According to r²SCAN shifted to the HSE06 gap, trigonal PbAlIO6 (No. 149) has a refractive index extrapolated to infinite wavelength of 1.97, an electronic part of the relative permittivity (ε_el) of 3.87, a real part of the complex refractive index at 589 nm of 2.02, a long-wavelength birefringence of 0.024, a Δn(589 nm) of 0.034 and an Abbe no. of 25.
According to r²SCAN shifted to the HSE06 gap, monoclinic NaYSiS4 (No. 11) has a refractive index extrapolated to infinite wavelength of 2.20, an electronic part of the relative permittivity (ε_el) of 4.82, a real part of the complex refractive index at 589 nm of 2.28, a long-wavelength birefringence of 0.073, a Δn(589 nm) of 0.086 and an Abbe no. of 20.
At the r²SCAN+rVV10 shifted to the HSE06 gap level, monoclinic InTeCl (No. 14) shows a refractive index extrapolated to infinite wavelength of 2.50, an electronic part of the relative permittivity (ε_el) of 6.24, a real part of the complex refractive index at 589 nm of 2.74, a long-wavelength birefringence of 0.106, a Δn(589 nm) of 0.170 and an energy at which direct absorption first reaches 1 per micrometre of 2.64 eV.
According to r²SCAN shifted to the HSE06 gap, orthorhombic AgScSnSeS2 (No. 63) has a refractive index extrapolated to infinite wavelength of 3.17, an electronic part of the relative permittivity (ε_el) of 10.0, a real part of the complex refractive index at 589 nm of 4.48, a long-wavelength birefringence of 0.188, a Δn(589 nm) of 1.356 and an energy at which direct absorption first reaches 1 per micrometre of 2.10 eV.
According to r²SCAN+U shifted to the HSE06 gap, monoclinic Tl2MoF5 (No. 15) has a refractive index extrapolated to infinite wavelength of 1.85, an electronic part of the relative permittivity (ε_el) of 3.41, a real part of the complex refractive index at 589 nm of 1.90, a long-wavelength birefringence of 0.044, a Δn(589 nm) of 0.053 and an Abbe no. of 21.
According to r²SCAN+rVV10 shifted to the HSE06 gap, monoclinic HgZr2Br4 (No. 12) has a refractive index extrapolated to infinite wavelength of 2.89, an electronic part of the relative permittivity (ε_el) of 8.34, a real part of the complex refractive index at 589 nm of 2.98, a long-wavelength birefringence of 1.392, a Δn(589 nm) of 1.187 and an energy at which direct absorption first reaches 1 per micrometre of 1.18 eV.
According to r²SCAN+rVV10 shifted to the HSE06 gap, orthorhombic ordered Cs0.2Rb0.8H (No. 71) has a refractive index extrapolated to infinite wavelength of 1.64, an electronic part of the relative permittivity (ε_el) of 2.67, a real part of the complex refractive index at 589 nm of 1.69, a long-wavelength birefringence of 0.001, a Δn(589 nm) of 0.001 and an Abbe no. of 16.
At the r²SCAN shifted to the HSE06 gap level, orthorhombic YbAcON (No. 29) shows a refractive index extrapolated to infinite wavelength of 3.09, an electronic part of the relative permittivity (ε_el) of 9.56, a real part of the complex refractive index at 589 nm of 2.19, a long-wavelength birefringence of 0.152, a Δn(589 nm) of 0.262 and an energy at which direct absorption first reaches 1 per micrometre of 0.87 eV.
At the r²SCAN+rVV10 shifted to the HSE06 gap level, trigonal SrCaCdBr6 (No. 163) shows a refractive index extrapolated to infinite wavelength of 1.82, an electronic part of the relative permittivity (ε_el) of 3.31, a real part of the complex refractive index at 589 nm of 1.86, a long-wavelength birefringence of 0.013, a Δn(589 nm) of 0.014 and an Abbe no. of 30.
At the r²SCAN shifted to the HSE06 gap level, tetragonal FrLaNb2O7 (No. 123) shows a refractive index extrapolated to infinite wavelength of 2.05, an electronic part of the relative permittivity (ε_el) of 4.21, a real part of the complex refractive index at 589 nm of 2.10, a long-wavelength birefringence of 0.048, a Δn(589 nm) of 0.043 and an Abbe no. of 30.
According to r²SCAN+rVV10 shifted to the HSE06 gap, orthorhombic In4Te3 (No. 58) has a refractive index extrapolated to infinite wavelength of 4.04, an electronic part of the relative permittivity (ε_el) of 16.4, a real part of the complex refractive index at 589 nm of 4.61, a long-wavelength birefringence of 0.402, a Δn(589 nm) of 0.369 and an energy at which direct absorption first reaches 1 per micrometre of 0.51 eV.
At the r²SCAN shifted to the HSE06 gap level, K2Li2IrO4 (C2/m) shows a refractive index extrapolated to infinite wavelength of 2.34, an electronic part of the relative permittivity (ε_el) of 5.48, a long-wavelength birefringence of 1.000, a Δn(589 nm) of 1.434, an energy at which direct absorption first reaches 1 per micrometre of 1.56 eV and a calculated absorption threshold measured from the band-gap energy of 0.03 eV.
At the r²SCAN shifted to the HSE06 gap level, rhombohedral CsBe2ScF8 (No. 148) shows a refractive index extrapolated to infinite wavelength of 1.40, an electronic part of the relative permittivity (ε_el) of 1.95, a real part of the complex refractive index at 589 nm of 1.40, a long-wavelength birefringence of 0.002, a Δn(589 nm) of 0.002 and an Abbe no. of 99.
At the r²SCAN+rVV10 shifted to the HSE06 gap level, tetragonal C7H4CuNS2 (No. 82) shows a refractive index extrapolated to infinite wavelength of 2.02, an electronic part of the relative permittivity (ε_el) of 4.09, a real part of the complex refractive index at 589 nm of 2.13, a long-wavelength birefringence of 0.198, a Δn(589 nm) of 0.243 and an Abbe no. of 12.
According to r²SCAN+rVV10 shifted to the HSE06 gap, trigonal KCaTbBr6 (No. 163) has a refractive index extrapolated to infinite wavelength of 1.74, an electronic part of the relative permittivity (ε_el) of 3.04, a real part of the complex refractive index at 589 nm of 1.78, a long-wavelength birefringence of 0.011, a Δn(589 nm) of 0.012 and an Abbe no. of 32.
At the r²SCAN shifted to the HSE06 gap with spin–orbit coupling level, tetragonal Ba4BiTe2Cl (No. 139) shows a refractive index extrapolated to infinite wavelength of 2.64, an electronic part of the relative permittivity (ε_el) of 6.96, a real part of the complex refractive index at 589 nm of 2.73, a long-wavelength birefringence of 0.164, a Δn(589 nm) of 0.161 and an energy at which direct absorption first reaches 1 per micrometre of 0.74 eV.
At the r²SCAN+rVV10 shifted to the HSE06 gap level, triclinic C13H12ClNO2 (No. 2) shows a refractive index extrapolated to infinite wavelength of 1.83, an electronic part of the relative permittivity (ε_el) of 3.34, a real part of the complex refractive index at 589 nm of 1.89, a long-wavelength birefringence of 0.501, a Δn(589 nm) of 0.599 and an Abbe no. of 16.
At the r²SCAN+rVV10 shifted to the HSE06 gap level, monoclinic KHgPS4 (No. 11) shows a refractive index extrapolated to infinite wavelength of 2.27, an electronic part of the relative permittivity (ε_el) of 5.13, a real part of the complex refractive index at 589 nm of 2.40, a long-wavelength birefringence of 0.206, a Δn(589 nm) of 0.247 and an energy at which direct absorption first reaches 1 per micrometre of 2.52 eV.
At the r²SCAN shifted to the HSE06 gap level, orthorhombic Fr2AgF4 (No. 64) shows a refractive index extrapolated to infinite wavelength of 1.74, an electronic part of the relative permittivity (ε_el) of 3.01, a real part of the complex refractive index at 589 nm of 1.84, a long-wavelength birefringence of 0.078, a Δn(589 nm) of 0.185 and an energy at which direct absorption first reaches 1 per micrometre of 3.00 eV.
According to r²SCAN+rVV10 shifted to the HSE06 gap, monoclinic Rb2SrZn2S4 (No. 12) has a refractive index extrapolated to infinite wavelength of 2.05, an electronic part of the relative permittivity (ε_el) of 4.21, a real part of the complex refractive index at 589 nm of 2.12, a long-wavelength birefringence of 0.050, a Δn(589 nm) of 0.055 and an Abbe no. of 19.
At the r²SCAN+rVV10 shifted to the HSE06 gap level, triclinic PdSeICl (No. 2) shows a refractive index extrapolated to infinite wavelength of 2.99, an electronic part of the relative permittivity (ε_el) of 8.95, a real part of the complex refractive index at 589 nm of 4.42, a long-wavelength birefringence of 0.642, a Δn(589 nm) of 1.180 and an energy at which direct absorption first reaches 1 per micrometre of 1.86 eV.
At the r²SCAN shifted to the HSE06 gap level, monoclinic RbLi(NO3)2 (No. 15) shows a refractive index extrapolated to infinite wavelength of 1.55, an electronic part of the relative permittivity (ε_el) of 2.39, a real part of the complex refractive index at 589 nm of 1.56, a long-wavelength birefringence of 0.260, a Δn(589 nm) of 0.277 and an Abbe no. of 43.
At the r²SCAN shifted to the HSE06 gap level, monoclinic MgSeO3·2H2O (No. 14) shows a refractive index extrapolated to infinite wavelength of 1.66, an electronic part of the relative permittivity (ε_el) of 2.76, a real part of the complex refractive index at 589 nm of 1.68, a long-wavelength birefringence of 0.069, a Δn(589 nm) of 0.073 and an Abbe no. of 49.
According to r²SCAN+rVV10 shifted to the HSE06 gap, K2NiF4-type Rb2CdCl4 has a refractive index extrapolated to infinite wavelength of 1.66, an electronic part of the relative permittivity (ε_el) of 2.76, a real part of the complex refractive index at 589 nm of 1.69, a long-wavelength birefringence of 0.003, a Δn(589 nm) of 0.003 and an Abbe no. of 39.
According to r²SCAN+rVV10 shifted to the HSE06 gap, monoclinic FrKSe5 (No. 8) has a refractive index extrapolated to infinite wavelength of 2.51, an electronic part of the relative permittivity (ε_el) of 6.28, a real part of the complex refractive index at 589 nm of 3.17, a long-wavelength birefringence of 0.378, a Δn(589 nm) of 0.761 and an energy at which direct absorption first reaches 1 per micrometre of 1.98 eV.
According to r²SCAN+rVV10 shifted to the HSE06 gap, Na2ICl (R-3m) has a refractive index extrapolated to infinite wavelength of 1.75, an electronic part of the relative permittivity (ε_el) of 3.06, a real part of the complex refractive index at 589 nm of 1.78, a long-wavelength birefringence of 0.001, a Δn(589 nm) of 0.001 and an Abbe no. of 31.
At the r²SCAN+rVV10 shifted to the HSE06 gap level, triclinic C16H20N4O4 (No. 2) shows a refractive index extrapolated to infinite wavelength of 1.71, an electronic part of the relative permittivity (ε_el) of 2.91, a real part of the complex refractive index at 589 nm of 1.74, a long-wavelength birefringence of 0.230, a Δn(589 nm) of 0.264 and an Abbe no. of 26.
At the r²SCAN+rVV10 shifted to the HSE06 gap level, tetragonal LiTcO2F4 (No. 113) shows a refractive index extrapolated to infinite wavelength of 1.92, an electronic part of the relative permittivity (ε_el) of 3.68, a real part of the complex refractive index at 589 nm of 1.98, a long-wavelength birefringence of 0.029, a Δn(589 nm) of 0.036 and an Abbe no. of 20.
At the r²SCAN+U shifted to the HSE06 gap level, tetragonal Mg30ZnFeO32 (No. 123) shows a refractive index extrapolated to infinite wavelength of 1.73, an electronic part of the relative permittivity (ε_el) of 3.01, a real part of the complex refractive index at 589 nm of 1.75, a long-wavelength birefringence of 0.004, a Δn(589 nm) of 0.005 and an Abbe no. of 55.
According to r²SCAN+U shifted to the HSE06 gap, tetragonal Ba2ScMoO6 (No. 139) has a refractive index extrapolated to infinite wavelength of 2.26, an electronic part of the relative permittivity (ε_el) of 5.11, a real part of the complex refractive index at 589 nm of 2.38, a long-wavelength birefringence of 0.060, a Δn(589 nm) of 0.054 and an energy at which direct absorption first reaches 1 per micrometre of 2.74 eV.
At the r²SCAN shifted to the HSE06 gap level, orthorhombic NaNO2 (No. 44) shows a refractive index extrapolated to infinite wavelength of 1.54, an electronic part of the relative permittivity (ε_el) of 2.36, a real part of the complex refractive index at 589 nm of 1.56, a long-wavelength birefringence of 0.413, a Δn(589 nm) of 0.445 and an Abbe no. of 35. Measurements on it find a refractive index of 1.648 (orthorhombic, at 589 nm, greatest principal value).
According to r²SCAN+rVV10 shifted to the HSE06 gap, trigonal LaCeGeCl2 (No. 156) has a refractive index extrapolated to infinite wavelength of 3.10, an electronic part of the relative permittivity (ε_el) of 9.59, a real part of the complex refractive index at 589 nm of 2.89, a long-wavelength birefringence of 0.460, a Δn(589 nm) of 0.668 and an energy at which direct absorption first reaches 1 per micrometre of 1.17 eV.